DFT results

CaGaAlS4 [P4/nbm, No. 125] was studied in DFT-PBEsol, where its volume of the unit cell equals 297.8 Å³ and its number of formula units Z equals 2.

Within DFT-r2SCAN, LaPt2Cu3 [Cmmm, No. 65] is found to have a unit-cell volume of 198.1 Å³, a number of atoms in the cell of 12 and a volume per atom of 16.51 Å³.

Within DFT-PBEsol, La3Cd2Sn2 [Immm, No. 71] is found to have a cell volume V (14 atoms) of 413.9 Å³ and a volume per atom of 29.56 Å³.

Within SCAN, delta-Pd2Al3 is found to have a unit cell volume (5 atoms) of 77.93 Å³.